rutile-type SiO2 by DFT (r2SCAN) → ρ 4.266 g cm⁻³, mean distance to the closest neighbouring atom 1.762 Å, cell parameter a 4.183 Å, lattice constant c 2.673 Å, shortest Si–X distance (X any atom) 1.762 Å; vs experiment: density 4.287 g/cm³ (stishovite, X-ray density), a = 4.18 Å (stishovite, 296 K, X-ray diffraction)
Ca2ScGaO5 (Ima2) by DFT (r2SCAN) → ρ 3.91 g cm⁻³, ΔE vs. competing phases 25 meV atom⁻¹, E_coh per atom 5.89 eV atom⁻¹
SrNbNiAs2 (I-4m2) by DFT (r2SCAN) → ρ 6.20 g cm⁻³
Ba2AgIn3Ge4 (P-4m2) by DFT (r2SCAN) → ρ 6.52 g cm⁻³
amorphous Ge11Si11As30Te48 (at.%) by r2SCAN+rVV10 (remark: a learned potential made the glass) → mass density 4.94 g cm⁻³
NdCr(BO3)2 (No. 148) by DFT (r2SCAN) → ρ 4.84 g cm⁻³, ΔE vs. competing phases 25 meV atom⁻¹
KMnC3N3 (No. 225) by DFT (PBEsol) → ρ 2.337 g cm⁻³, mean distance to the closest neighbouring atom 1.570 Å, cell parameter a 9.927 Å, average nearest-neighbor distance at the 24-coordinate K site 3.559 Å
RbF·H2O (Cm) by r2SCAN+rVV10 → ρ 2.89 g cm⁻³, ΔE vs. competing phases 16 meV atom⁻¹, E_coh per atom 3.67 eV atom⁻¹
Rh6CuGa5 (No. 65) by DFT (r2SCAN) → ρ 10.68 g cm⁻³, ΔE vs. competing phases -14 meV atom⁻¹, E_coh per atom 4.90 eV atom⁻¹, electronic DOS g(E_F) 0.24 per eV per atom
Zn3RuO5 (Pmn21) by DFT (r2SCAN) → ρ 6.15 g cm⁻³, ΔE vs. competing phases 33 meV atom⁻¹, E_coh per atom 4.22 eV atom⁻¹, electronic DOS g(E_F) 0.14 per eV per atom
Sr2NiSi3 (No. 189) by DFT (r2SCAN) → ρ 3.999 g cm⁻³, mean distance to the closest neighbouring atom 2.660 Å, cell parameter a 10.94 Å, lattice constant c 3.826 Å, mean radius of the first coordination shell around the strontium site 3.547 Å
Fe4GeO8 (No. 160) by DFT (r2SCAN) → ρ 5.03 g cm⁻³, ΔE vs. competing phases 100 meV atom⁻¹, E_coh per atom 5.10 eV atom⁻¹
Gd10S19 (No. 86) by DFT (r2SCAN) → ρ 5.95 g cm⁻³, ΔE vs. competing phases -8 meV atom⁻¹, E_coh per atom 5.37 eV atom⁻¹
KGeSb (No. 166) by r2SCAN+rVV10 → ρ 4.10 g cm⁻³, ΔE vs. competing phases 38 meV atom⁻¹, E_coh per atom 2.93 eV atom⁻¹
Cu2AlCrO4 (No. 164) by r2SCAN+U → ρ 5.39 g cm⁻³, ΔE vs. competing phases 9 meV atom⁻¹
amorphous Sb38Te24Se38 (at.%) by r2SCAN+rVV10 (remark: a learned potential made the glass) → mass density 5.467 g cm⁻³, Young's modulus of elasticity 19.754 GPa, mean bond length ⟨d⟩ 2.736 Å, E_form -0.115 eV atom⁻¹
Ag2Ni3Mn3FePd(PO4)6 (No. 5) by r2SCAN+U → ρ 4.69 g cm⁻³
CrIr2O7 (P4/nmm) by r2SCAN+rVV10 → ρ 7.61 g cm⁻³, ΔE vs. competing phases 258 meV atom⁻¹, E_coh per atom 4.92 eV atom⁻¹, electronic DOS g(E_F) 0.23 per eV per atom
TaNb7 (P4/mmm) by DFT (r2SCAN) → ρ 9.565 g cm⁻³, mean distance to the closest neighbouring atom 2.860 Å, cell parameter a 4.662 Å, lattice constant c 6.641 Å, average nearest-neighbor distance at the 8-coordinate Nb site 2.861 Å
MgAl2SiO6 (No. 63) by DFT (r2SCAN) → ρ 3.60 g cm⁻³, E_coh per atom 6.24 eV atom⁻¹
Ba3ZnTiN4 (No. 2), NM calculation by DFT (r2SCAN) → ρ 5.21 g cm⁻³, E_coh per atom 4.47 eV atom⁻¹
Zr68Pt5Si8P19 glass (at.%) by DFT (r2SCAN) (remark: a learned potential made the glass) → mass density 6.650 g cm⁻³, average number of nearest neighbors per atom 11.763, mean bond length ⟨d⟩ 3.053 Å, E_form -0.783 eV atom⁻¹
amorphous Ge27Se73 (at.%) by r2SCAN+rVV10 (remark: a learned potential made the glass) → mass density 4.096 g cm⁻³, Young's modulus of elasticity 14.193 GPa, average number of nearest neighbors per atom 2.540, mean bond length ⟨d⟩ 2.375 Å, E_form -0.164 eV atom⁻¹
Mo72Al28 glass (at.%) by DFT (r2SCAN) (remark: a learned potential made the glass) → mass density 8.087 g cm⁻³, average number of nearest neighbors per atom 12.627, mean bond length ⟨d⟩ 2.841 Å, E_form 0.091 eV atom⁻¹
DyBi2O4Cl (No. 123) by DFT (r2SCAN) → ρ 8.44 g cm⁻³, ΔE vs. competing phases -78 meV atom⁻¹
Y3BO6 (No. 62) by DFT (r2SCAN) → ρ 4.74 g cm⁻³, ΔE vs. competing phases 96 meV atom⁻¹, E_coh per atom 7.09 eV atom⁻¹
Sr3WTe5 (No. 6) by DFT (r2SCAN) → ρ 5.80 g cm⁻³, ΔE vs. competing phases 34 meV atom⁻¹, E_coh per atom 4.11 eV atom⁻¹, electronic DOS g(E_F) 0.07 per eV per atom
MnRhZr2Te2 (No. 115) by r2SCAN+rVV10 → ρ 8.36 g cm⁻³, ΔE vs. competing phases 209 meV atom⁻¹, E_coh per atom 5.06 eV atom⁻¹
Ti3Nb2Sb (No. 21) by DFT (r2SCAN) → ρ 6.98 g cm⁻³, ΔE vs. competing phases 8 meV atom⁻¹, E_coh per atom 5.20 eV atom⁻¹, electronic DOS g(E_F) 1.10 per eV per atom
MnFe6Ge6 (No. 191) by DFT (r2SCAN) → ρ 7.76 g cm⁻³, ΔE vs. competing phases 37 meV atom⁻¹, E_coh per atom 4.23 eV atom⁻¹, electronic DOS g(E_F) 0.40 per eV per atom
amorphous Al73La27 oxynitride with 47% N by r2SCAN+rVV10 (remark: a learned potential made the glass) → mass density 4.28 g cm⁻³
amorphous (Y2O3)0.86(La2O3)0.08(Al2O3)0.06 by r2SCAN+rVV10 (remark: a learned potential made the glass) → mass density 5.167 g cm⁻³, Young's modulus of elasticity 115.349 GPa, cation coordination number (mean) 6.030, mean bond length ⟨d⟩ 2.278 Å, E_form -3.766 eV atom⁻¹